First-principles data

r2SCAN meta-GGA predicts that CrCoP [Pnma] has a Young's modulus of elasticity of 281 GPa.